{"compound": "CuZnP", "space_group": "Pnma", "system": "(001) surface", "method": "PET-MAD", "H₂O dissociation TS energy from a machine-learning potential on structures it optimized [eV]": 0.15, "MLIP molecular adsorption energy of H₂O (MLIP-relaxed structures) [eV]": -0.51, "machine-learned force field (MLFF) energy of side-by-side H₂O dissociation products at MLFF-optimized geometries [eV]": 0.05}